Simulation summary

We ran r2SCAN on BaNdGaO4 (P212121) (at 600 K) and found that its third- to second-order force ratio F3/F2 in percent at classical thermal displacements is 23, its percentage of the inverse lifetime of heat-carrying phonons due to four-phonon collisions is 10 and its Wigner coherence term as a percentage of total κL is 35. When Pr(HCO2)3 (praseodymium(III) formate) (R3m, No. 160) is calculated with r2SCAN (remark: signs depend on the cell's orientation), the piezoelectric polarisation per unit strain, e15 is -0.17 C/m², the piezoelectric polarisation per unit strain, e22 is 0.20 C/m², the piezoelectric polarisation per unit strain, e31 is -0.09 C/m² and the piezoelectric polarisation per unit strain, e33 is -0.36 C/m². We ran an independent-particle absorption spectrum (r2SCAN, shifted to HSE06's gap) on BaGe2O5 (barium digermanate) (Cmce, No. 64) (gap: HSE06, wavelength: 589, thickness: 500) and found that its theoretical blueshift of the optical absorption onset from the electronic band gap is 0.30 eV, its refractive index n (λ = 589 nm) is 1.92 and its birefringence Δn at 589 nm is 0.031. We ran r2SCAN on Li2PtO3 (lithium platinate) (C2/m, No. 12) (at 300 kelvin) and found that its phonon frequency below which 50% of the heat is carried for a grain size of 100 nm is 80 cm-1 and its phonon frequency below which 90% of the heat is carried for a grain size of 100 nm is 287 cm-1. When MgIrF6 (R-3, No. 148) is calculated with r2SCAN (remark: without LO-TO splitting), the highest optical phonon frequency at Γ is 652 cm-1. When YB6 (yttrium hexaboride) (Pm-3m, No. 221) is calculated with rVV10, the G_iso is 78.1 GPa, the tensile modulus (isotropic) is 204 GPa, the orientation-averaged Poisson's ratio is 0.303, the C11 is 453 GPa, the C12 is 32.1 GPa and the C13 is 32.1 GPa. As measured, it has a Young's modulus of 383 GPa. When the (11-20) facet of RhCo2Al4 (R-3m, No. 166) (d_slab = 10.2 Å) is calculated with PBEsol, the theoretical energy gap is 0.0 eV. We ran r2SCAN+rVV10 with HSE06 band edges on Pnma Ir3Si4(100) on Fdd2 TiP2S6(100) (remark: this method failed a lab check: a barrier's change between two metals on one substrate) and found that its electron injection barrier is 0.49 eV and its hole injection barrier is 1.83 eV. We ran r2SCAN+rVV10 on GeSc4STe6 (P-3m1, No. 164) and found that its V/N is 28 A^3/atom. We ran PBEsol on K2AgAuTe2 (P-6m2) (remark: without LO-TO splitting) and found that its highest optical phonon frequency at Γ is 154 cm-1. We ran r2SCAN+rVV10 on SrGaSn (P63/mmc) and found that its total magnetic moment per atom is 0.0 μB/atom. When Ta6Cr5Mn (Immm, No. 71) is calculated with r2SCAN+rVV10, the theoretical energy gap is 0.0 eV. When Cs2NpSe3 (C2/m, No. 12) is calculated with r2SCAN+rVV10, the Cs 5p orbital occupancy per atom is 6.0, the occupied Cs 5p band center relative to the valence band maximum is -8.16 eV, the Np 6d orbital occupancy per atom is 2.2, the Np 5f orbital occupancy per atom is 3.9, the occupied Np 5f band center relative to the valence band maximum is -0.75 eV and the Se 4p orbital occupancy per atom is 4.8. When Pd5Zn (C2/m, No. 12) is calculated with r2SCAN, the optical dielectric constant (real part, 633 nm) is -13 and the ε″(633 nm) is 18. We ran r2SCAN+rVV10 on C14H13N3O7 (P-1, No. 2) and found that its ΔE(VB1–VB2) is 0.02 eV. When Sm2CdGe2 (P4/mbm, No. 127) is calculated with r2SCAN, the elastic stiffness C11 is 111 GPa, the elastic stiffness C12 is 55.4 GPa, the elastic stiffness C13 is 59.2 GPa, the elastic stiffness C33 is 130 GPa, the elastic stiffness C44 is 73.6 GPa and the elastic stiffness C66 is 57.3 GPa. We ran r2SCAN on La2I3Cl3 (P-6, No. 174) and found that its incompressibility is 30 GPa. When LaNiPdAl (P-3m1, No. 164) is calculated with r2SCAN, the unscreened intraband plasma energy is 4.37 eV, the smallest principal value of unscreened ħω_p is 3.26 eV, the lowest plasmon energy is 12.12 eV, the −Re(ε)/Im(ε) at a wavelength of 633 nm is 0.06, the solar absorptivity of the opaque material is 40 % and the visible light transmittance of a 10 nm film is 33 %. When Eu2OI2 (Ibam, No. 72) is calculated with r2SCAN+rVV10, the logarithmic volume derivative of the magnetic moment is 0.01 and the B is 30.2 GPa. When antisite selenium on the boron sublattice (Se_B) in CuBSe2 (Pna21, No. 33) (at the defect's most favorable μ limit) is calculated with r2SCAN with HSE06 band edges, the E_form (EF at midgap) is 2.06 eV. We ran r2SCAN with HSE06 band edges on a germanium vacancy (V_Ge) in Ca4GeN4 (P21/c, No. 14) (at the defect's most favorable μ limit) and found that its defect formation energy of the +4 charge state for EF at the valence band edge is -0.47 eV, its defect formation energy of the +3 charge state for EF at the valence band edge is 0.14 eV, its defect formation energy of the +2 charge state for EF at the valence band edge is 1.03 eV, its defect formation energy of the +1 charge state for EF at the valence band edge is 2.51 eV, its defect formation energy of the -1 charge state for EF at the valence band edge is 5.96 eV and its defect formation energy of the -2 charge state for EF at the valence band edge is 8.24 eV. When In2AlNP2 (Imm2, No. 44) is calculated with PBEsol (remark: without LO-TO splitting), the highest optical phonon frequency at Γ is 461 cm-1. We ran r2SCAN on the (112) facet of Y2Pd4Zn3 (Cmce, No. 64) and found that its specific surface energy is 1.4 J/m^2. We ran r2SCAN on Au5Zn2 (C2/c, No. 15) and found that its density of states at the Fermi energy including spin-orbit interaction is 0.24 per eV per atom. When n-type conduction in Hg3Te2Cl2 (I213, No. 199) is calculated with HSE06 with spin–orbit coupling, the peak τ-scaled power factor σS²/τ at room temperature is 10 ×10¹⁰ W/(m K² s), the peak τ-scaled power factor σS²/τ at 600 K is 28 ×10¹⁰ W/(m K² s) and the peak τ-scaled power factor σS²/τ at 900 K is 50 ×10¹⁰ W/(m K² s). We ran r2SCAN on Sc2CoIn (P4/mmm) and found that its R(450 nm) is 50 %, its R(550 nm) is 45 %, its R(633 nm) is 44 % and its R(650 nm) is 44 %. We ran r2SCAN on olivine-type NaEuGeO4 and found that its average self-force constant of Na is 59 N/m, its average self-force constant of Eu is 212 N/m, its average self-force constant of Ge is 568 N/m and its average self-force constant of O is 211 N/m. When Ce3AsS5Cl2 (Cc, No. 9) is calculated with r2SCAN, the theoretical minimum direct band gap is 0.80 eV. We ran r2SCAN on Hf3NbRu4 (Pmmm, No. 47) and found that its V/N is 17 A^3/atom. When L12 Fe3Al (Pm-3m) is calculated with r2SCAN, the total magnetic moment per atom is 1.8 μB/atom. Experimentally, Fe3Al (Fm-3m) has a saturation moment per atom of 1.3 μB. When the (10-10) surface of MnNiAs (P-62m) (ending in Mn over As) is calculated with r2SCAN, the sphere-integrated magnetic moment of the topmost manganese atoms is 4.04 μB. When C14H19BO4 (P21, No. 4) is calculated with r2SCAN with spin–orbit coupling, the valence-band spin splitting is 1 meV and the conduction-band spin splitting Δc is 0.00 meV.